Simulation summary

| crystal | symmetry | case | functional | remark | result |
|---|---|---|---|---|---|
| orthorhombic K2Ni3Se4 | Fddd, orthorhombic | - | r²SCAN | - | shear elastic modulus 11.1 GPa; Young's modulus of elasticity 29.3 GPa; Poisson's ratio 0.32; ρ 4.51 g/cc; bulk modulus under hydrostatic loading 22.5 GPa; universal anisotropy index A^U 1.1 |
| monoclinic EuOsGeSi | P21/m, monoclinic | - | r²SCAN | - | E_form -0.66 eV atom⁻¹ |
| monoclinic Li3Ti3VO8 | C2/m, monoclinic | - | r2SCAN+U | - | electron effective mass m* 2.50 mₑ |
| cubic perovskite barium ruthenate (1 1 1) | Pm-3m, cubic | - | r²SCAN | - | electron work function 3.60 eV |
| Cd0.75Mg0.25Se/GaSb on GaSb(110) | - | - | HSE06 + SOC | this method failed a lab check: barrier for electrons | conduction band offset of the second layer with respect to the first layer 0.459 eV |
| tetragonal CaAgMgF6 | P42nm, tetragonal | - | r²SCAN | - | EFG tensor eigenvalue V_zz for Mg -1.20 ×10²¹ V/m²; asymmetry parameter η of the Mg EFG tensor 0.80; abs(C_Q) for Mg 5.80 MHz; highest NQR transition frequency for Mg 1.58 MHz |
| tetragonal LaCu4P3 | P4/nmm, tetragonal | - | r²SCAN | - | Drude plasma frequency in the a direction 3.2 eV; c-axis plasma frequency 2.7 eV |
| Au(111) on YOF(0001) (rhombohedral oxyfluoride structure) | - | - | r2SCAN+rVV10 with HSE06 band edges | - | electron barrier height 4.00 eV |
| cuprite cuprous oxide | - | C_O defect | r2SCAN with HSE06 band edges | - | number of unpaired electrons per defect of charge +2 0.00; number of unpaired electrons per defect of charge +1 1; number of unpaired electrons per defect of charge 0 0.00; number of unpaired electrons per defect of charge -1 1; number of unpaired electrons per defect of charge -2 0.00 |
| Ni4Pt3 | Immm | - | r²SCAN | - | stiffness matrix element C44 130 GPa; stiffness matrix element C55 78.0 GPa; stiffness matrix element C66 135 GPa |
| Na2PaTaN4 | P2/m | - | r²SCAN | - | Pa 6d electron count per atom (filled states) 1.9; band center ε_6d − E_VBM of occupied Pa states -3.68 eV; Pa 5f electron count per atom (filled states) 1.6; band center ε_5f − E_VBM of occupied Pa states -2.08 eV; Ta 5d electron count per atom (filled states) 2.6; band center ε_5d − E_VBM of occupied Ta states -3.68 eV |
| cubic W3Ir | Pm-3n, cubic | - | GGA-PBEsol | - | density of states N(E) averaged over approximately E_F ± 0.4 eV 0.965 states/eV per atom; isotropic shear modulus μ (Hill approximation) 145.4 GPa; isotropic Young's modulus in the Voigt–Reuss–Hill (VRH) scheme 381.5 GPa; elastic stiffness c11 648.6 GPa; elastic stiffness c12 183.5 GPa; elastic stiffness c44 105.1 GPa |
| tetragonal FrKTe4 | P4/mmm, tetragonal | - | r2SCAN+rVV10 | - | EFG tensor eigenvalue V_zz for Te -70.5 ×10²¹ V/m²; asymmetry parameter η of the Te EFG tensor 0.01 |
| Mg2HgZn2S5 | I-4m2 | at 1.5 GPa | r²SCAN | - | lowest zone-center optical phonon frequency (negative if imaginary) 28.13 1/cm; ⟨ε_∞⟩ 5.145; orientationally averaged refractive index in the long-wavelength limit 2.268; optical birefringence (extraordinary minus ordinary) -0.059 |
| glassy GeAsSbS (atomic ratio Ge:As:Sb:S = 21:14:27:38) | - | - | r2SCAN+rVV10 | a learned potential made the glass; its conductivities tend to be high | Cahill–Pohl κ_min at 300 K 0.37 W/(m K); Cahill minimum lattice thermal conductivity κ_min at high temperature 0.38 W/(m K); speed of sound (longitudinal) 2.85 km/s; transverse acoustic velocity 1.62 km/s |
| hexagonal NH4MgBr3 | P63, hexagonal | - | r2SCAN+rVV10 | - | basal-plane hole effective mass 2.7 mₑ; hole effective mass along the c axis 3.3 mₑ |
| tetragonal Ta2MnFeIr2Zn2 | P-4m2, tetragonal | - | r2SCAN + SOC | - | orbital moment of Ta for c-axis magnetisation 0.000 μB; orbital moment μ_L of Fe for spins parallel to the a axis 0.064 μB |
| wurtzite-derived Mg2SbN3 | Cmc21, orthorhombic | - | r²SCAN | - | shear elastic modulus 65 GPa; Young's modulus of elasticity 165 GPa |
| orthorhombic Y5In2Ga2 | Cmce, orthorhombic | - | r²SCAN | - | Y-4d N(E_F) per eV per Y atom 0.85; In-5s N(E_F) per eV per In atom 0.034; In-5p N(E_F) per eV per In atom 0.73; Ga-4s N(E_F) per eV per Ga atom 0.008; Ga-4p N(E_F) per eV per Ga atom 0.19 |
| MgSiN2 (120)/AlGaN2 (010) [wurtzite (10-10)] junction, coincidence cell 4 | - | - | r2SCAN+rVV10 with HSE06 band edges | - | valence band offset of the film with respect to the substrate -0.390 eV; conduction band offset of the film with respect to the substrate 0.809 eV |
| monoclinic Ga2ZrF6 | C2/m, monoclinic | - | r2SCAN+rVV10 | - | effective mass of electrons along the crystallographic a axis 0.53 mₑ; electron effective mass along the b axis 0.77 mₑ; c-axis electron effective mass 1.5 mₑ |
| CsKAu2Cl8 | P-1 | 2 + 2 superlattice | HSE | - | E_form -1.00 eV atom⁻¹ |
| trigonal Cu2FeCrO4 | P-3m1, trigonal | - | r2SCAN + SOC | - | total spin magnetisation (μ₀M_spin) 0.26 T |
| triclinic WBr3Cl | P-1, triclinic | - | r2SCAN+U+rVV10 | - | calculated energy gap 0.79 eV |
| tetragonal Al4GeSb2Se | I-42m, tetragonal | - | PET-MAD-S 1.6 (machine-learned potential) | - | bulk modulus 55 GPa |
| tetragonal Ti5NiGa4 (1 1 0) | P4/mmm, tetragonal | t_film = 7.8 Å | optB88-vdW | doubtful: it includes the strain energy of another functional's geometry | surface energy per unit area 1.69 J m⁻² |
| rhombohedral Ba4NiO6 | R-3c, rhombohedral | - | r2SCAN+U | - | 1D u_rms(Ba) at 0 K 0.037 Å; 1D u_rms(Ni) at 0 K 0.036 Å; 1D u_rms(O) at 0 K 0.060 Å |
| hexagonal ZrTiVMn3 | P63mc, hexagonal | - | DFT-LDA | - | ρ 7.48 g/cc; DOS at the Fermi level 1.24 per eV per atom |
| monoclinic ZrTeS4 | P2/m, monoclinic | - | DFT-LDA | - | hole eff. mass (directional harmonic avg.) 0.194 mₑ |
| MnS (100)/AlGaN2 (010) [wurtzite (10-10)] | - | - | r2SCAN+rVV10 | - | interface separation energy 1.07 J m⁻²; minimum distance across the interface d_min 2.10 Å; interface dipole potential step ΔV 0.01 eV |
| Zr2Mn3Si | P63/mmc | - | r²SCAN | - | plasma energy 1.56 eV; root mean square (RMS) electron velocity on the Fermi surface 1.61 ×10⁵ m/s; figure of merit ρ_0λ 35.7 ×10⁻¹⁶ Ω m²; minimum plasma energy ħω_p 1.38 eV; max. plasma freq. 1.85 eV; resistivity–mean free path product along the best axis 26.7 ×10⁻¹⁶ Ω m² |
| trigonal Li2Bi2Nb2O9 (0001) | P-3c1, trigonal | - | r²SCAN | - | surface energy per unit area 0.04 J m⁻² |